compound	symmetry	method	remark	enthalpy of mixing ΔH_mix from the P63mc end members SrAuBi and SrAgBi [meV atom⁻¹]
Sr2AgAuBi2	#8	HSE	doubtful: it includes the strain energy of another functional's geometry	3.862